compound & symmetry & method & remark & magnetic moment [μB per formula unit] \\
\hline
TlCoF$_6$ & R-3 & DFT-LDA & another spin order may be lower & 3.98 \\
Y$_2$SiTe & I4$_1$/amd & r2SCAN+rVV10 & - & 0.00 \\
PdTiTe$_2$ & P3m1 & r2SCAN+rVV10 & - & 0.00 \\
Cs$_2$YMg$_3$F$_{12}$ & R-3m & r2SCAN meta-GGA & - & 1.00 \\
Sr$_2$Sc$_2$(B$_2$O$_5$)(BO$_3$)$_2$ & P-1 & r2SCAN meta-GGA & - & 0.00 \\
RbMnUTe3 & P21/m & r2SCAN+rVV10 & - & 0.00 \\
Pd6MnNiS8 & P2/m & BEEF-vdW & another spin order may be lower & 3.74 \\
BaPt$_2$In$_5$ & Immm & r2SCAN meta-GGA & - & 0.00 \\
MnRuNiGa & F-43m & mBEEF & - & 4.16 \\
Li3UO3N & Immm & r2SCAN meta-GGA & - & 0.00 \\
UNb$_3$ & P2$_1$/m & r2SCAN meta-GGA & the magnetic order is undecided & 0.13 \\
Mg$_6$PdIn$_3$ & P2$_1$/m & r2SCAN+rVV10 & - & 0.00 \\
LaCo$_2$Sb$_2$ & Fmmm & WC & another spin order may be lower & 1.77 \\
Ra$_2$Cr$_2$Ti$_4$O$_{13}$ & C2/m & r2SCAN+U & - & 0.00 \\
copper aluminate & I4$_1$/amd & r2SCANh & - & 0.00 \\
Hg$_3$Tl & Pm-3m & r2SCAN meta-GGA & - & 0.00 \\
CaAg2S2 & P-3m1 & r2SCAN meta-GGA & - & 0.00 \\
Ti3VC4 & R-3m & r2SCAN meta-GGA & - & 0.00 \\
Nd$_3$SbTe$_3$ & P2$_1$3 & DFT (PBEsol) & 4f moments left out & 0.00 \\
Cs$_4$PtH$_4$ & I4/mmm & r2SCAN meta-GGA & - & 0.00 \\
Ta$_2$FePd & P4/mmm & r2SCAN meta-GGA & - & 1.27 \\
Ti$_4$Co$_2$Ni$_3$ & C2/m & r2SCAN meta-GGA & - & 0.14 \\
LiCoP$_2$O$_7$ & P2$_1$/c & r2SCAN+U & - & 0.00 \\
BaHfS3 & R-3 & r2SCAN meta-GGA & - & 0.00 \\
ScNbF$_7$ & Imma & HSE06+D3 & the magnetic order is undecided & 0.00 \\
TlAgSe2 & Cmcm & r2SCAN meta-GGA & - & 0.00 \\
calcium carbide & Immm & DFT (PBE) & - & 0.00 \\
Fe2PoO5 & P4/mmm & r2SCAN+U & - & 0.00 \\
Hf3CrN4 & Pm-3m & DFT (PBEsol) & another spin order may be lower & 3.04 \\
VNi$_2$Pd$_4$Pt$_3$ & P4/mmm & r2SCAN meta-GGA & the magnetic order is undecided & 1.48 \\
TaO$_2$(CO$_2$)$_2$ & C2/m & r2SCAN+rVV10 & - & 1.00 \\
TiV$_2$NbO$_8$ & Pm & r2SCAN meta-GGA & another spin order may be lower & 3.0 \\